{"formula": "AuAgCs6O2", "sg": "P-6m2, no. 187", "xc": "SevenNet-0+D3(BJ) (machine-learned potential)", "G_Hill [GPa]": 4.69, "Young's modulus (Voigt–Reuss–Hill average) [GPa]": 12.64, "frequency of the highest optical mode at Γ in the computed cell [1/cm]": 295.9, "ΔH_mix relative to Cs3AuO (P63/mmc) and Cs3AgO (P63/mmc) [meV/atom]": 0.744, "isotropic Poisson ratio (VRH)": 0.347}
{"formula": "AlB4P3As2", "sg": "R3m", "xc": "SG4", "G_Hill [GPa]": 82.75, "Young's modulus (Voigt–Reuss–Hill average) [GPa]": 204.8, "elastic constant C11 [GPa]": 249.4, "elastic constant C12 [GPa]": 46.03, "elastic constant C13 [GPa]": 67.64, "elastic constant C33 [GPa]": 322.4}
{"formula": "YHfRuAg", "sg": "P4mm", "xc": "PET-MAD-S 1.6 (machine-learned potential)", "G_Hill [GPa]": 49.76, "Young's modulus (Voigt–Reuss–Hill average) [GPa]": 127.9, "elastic constant C11 [GPa]": 205.3, "elastic constant C12 [GPa]": 50.87, "elastic constant C13 [GPa]": 63.44, "elastic constant C33 [GPa]": 138.0}